Simulation summary

Within DFT-LDA, CuAuCa in Imm2, No. 44 is found to have a V/N of 19.0 A^3/atom. GaAg3 in Pm-3m, No. 221 was studied in DFT (PBEsol), where its V/N equals 16.4 A^3/atom. CuSc3 in Immm, No. 71 was studied in r2SCAN meta-GGA, where its ρλ along the worst axis equals 17.2 ×10⁻¹⁶ Ω m². Sr at the In position (Sr_{In}) in GaInZnO4 in R3m, No. 160 was studied in DD-RSH-CAM (remark: further charges may be stable), where its free-to-bound emission linewidth at 300 K (electron capture in charge state 0) equals 0.65 eV. Within r2SCAN meta-GGA, BaSrZn4 in Immm is found to have an absolute value of the nuclear quadrupole coupling constant of strontium of 21.1 MHz, a highest-frequency Sr NQR line of 3.31 MHz, a principal component of the electric field gradient at the zinc site of 7.17 ×10²¹ V/m², a Zn quadrupolar asymmetry parameter η_Q of 0.05, an absolute value of the nuclear quadrupole coupling constant of zinc of 21.1 MHz and a highest-frequency Zn NQR line of 6.34 MHz. AgPtAsO6 in P-31c was studied in r2SCAN meta-GGA, where its Weiss temperature equals -57 K, its magnon band width equals 70 meV and its lowest magnon propagation speed equals 27 km s⁻¹. AuIr2Ti in P4/mmm, No. 123 (lattice fixed to that of TiIr2Cu) was studied in r²SCAN+SOC, where its density of states N(E) averaged over approximately E_F ± 0.2 eV equals 0.545 states/eV per atom and its mean magnitude of the group velocity on the Fermi surface equals 4.294 10⁵ m/s. Within r2SCAN meta-GGA, Au4Pd5W in P4/mmm, No. 123 is found to have a n(W 5d) per atom summed over filled states of 4.8, a centroid of the occupied W 5d PDOS (E_F = 0) of -2.97 eV, a n(Pd 4d) per atom summed over filled states of 9.3, a centroid of the occupied Pd 4d PDOS (E_F = 0) of -2.62 eV, a n(Au 5d) per atom summed over filled states of 9.7 and a centroid of the occupied Au 5d PDOS (E_F = 0) of -4.13 eV. As measured, Nb3Ge (Pm-3n) has a Debye temperature of 302 K (calorimetric, crystalline, low-temperature limit). A15 Nb3Ge was studied in HSE06+D3, where its Θ_D equals 386 K. Within r2SCAN meta-GGA, Au_{i} migration in BAs (zinc-blende, 1+ charge state) (remark: this method missed its lab check) is found to have an activation energy for 3D migration of 0.68 eV. Within r2SCAN meta-GGA, ordered TiGa0.5Al1.5 in Cmmm, No. 65 is found to have an interband contribution to ε_2 at 0.5 eV of 60, an interband contribution to ε_2 at 0.75 eV of 47, an interband contribution to ε_2 at 1 eV of 34, an interband contribution to ε_2 at 1.25 eV of 25, an interband contribution to ε_2 at 1.5 eV of 21 and an interband contribution to ε_2 at 2 eV of 23. In2HgSe4 in P-42m, No. 111 (temperature: 600, bands: hse06, carriers: holes, doping: 19) was studied in strained cells' levels (r²SCAN, without spin-orbit coupling), where its deformation potential E_def of the valence band equals 1.4 eV. AgSrSb in P-62m, No. 189 was studied in r²SCAN+rVV10, where its D(E_F) equals 0.003 per eV per atom. MnCr2NbO8 in Cm, No. 8 was studied in DFT (PBEsol), where its calculated energy band gap equals 0.00 eV. RhLuGe2 in Cmcm, No. 63 (spin polarisation off) was studied in r²SCAN+rVV10, where its E_f equals -0.73 eV per atom. Within MGGAC, TlCdP3O6 in R3, No. 146 (remark: doubtful) is found to have a m_h* (harmonic average over directions) of 1.789 m₀.